Computed values

| Formula | Symmetry | Functional | Result |
|---|---|---|---|
| orthorhombic Al2Hf3Nb3 | Pmmm | r2SCAN | shear elastic modulus 57.2 GPa; elastic modulus 151 GPa; Poisson's ratio ν 0.32; calculated density 9.59 g cm⁻³; bulk modulus 136 GPa; universal elastic anisotropy (AU) 1.2 |
| orthorhombic AsP2Zr4 | Cmcm | r2SCAN | ħω_p 2.67 eV; rms electron group velocity at EF 3.01 ×10⁵ m/s; ρλ 23.4 ×10⁻¹⁶ Ω m²; smallest intraband plasma frequency 2.26 eV; ħω_p (max) 3.26 eV; ρλ product along the best axis 18.2 ×10⁻¹⁶ Ω m² |